Computed values

crystal, symmetry, method, result
C10H10AgN3O5, P-1, r²SCAN+rVV10 shifted to the HSE06 gap, refractive index at long wavelengths 1.78; electronic permittivity 3.18; refractive index at 589 nm 1.83; birefringence at long wavelengths 0.279; birefringence at 589 nm 0.307; Abbe number 23
CrMgLa2O6, "P-1, No. 2", r²SCAN+U shifted to the HSE06 gap, refractive index at long wavelengths 2.17; electronic permittivity 4.70; refractive index at 589 nm 2.24; birefringence at long wavelengths 0.140; birefringence at 589 nm 0.188; onset of direct absorption at 1 per μm 3.16 eV
MgIn2O4, Imma, r²SCAN shifted to the HSE06 gap, refractive index at long wavelengths 1.92; electronic permittivity 3.69; refractive index at 589 nm 1.98; birefringence at long wavelengths 0.044; birefringence at 589 nm 0.047; Abbe number 19
umbite-type K2TiSi3O9·H2O, -, r²SCAN shifted to the HSE06 gap, refractive index at long wavelengths 1.65; electronic permittivity 2.72; refractive index at 589 nm 1.67; birefringence at long wavelengths 0.023; birefringence at 589 nm 0.025; Abbe number 39
CaBi6O4(AsO4)4, P-1, r²SCAN shifted to the HSE06 gap with spin–orbit coupling, refractive index at long wavelengths 2.11; electronic permittivity 4.43; refractive index at 589 nm 2.17; birefringence at long wavelengths 0.050; birefringence at 589 nm 0.059; Abbe number 23
Cs2HgPdCl6, I4/mmm, r²SCAN+rVV10 shifted to the HSE06 gap, refractive index at long wavelengths 2.09; electronic permittivity 4.37; refractive index at 589 nm 2.40; birefringence at long wavelengths 0.171; birefringence at 589 nm 0.473; onset of direct absorption at 1 per μm 2.41 eV
MgCuP, P4/nmm, r²SCAN shifted to the HSE06 gap, refractive index at long wavelengths 3.51; electronic permittivity 12.3; refractive index at 589 nm 4.38; birefringence at long wavelengths 0.066; birefringence at 589 nm 0.137; onset of direct absorption at 1 per μm 1.30 eV
K2Na2US4, C2/m, r²SCAN+rVV10 shifted to the HSE06 gap, refractive index at long wavelengths 1.89; electronic permittivity 3.58; refractive index at 589 nm 1.96; birefringence at long wavelengths 0.100; birefringence at 589 nm 0.117; Abbe number 19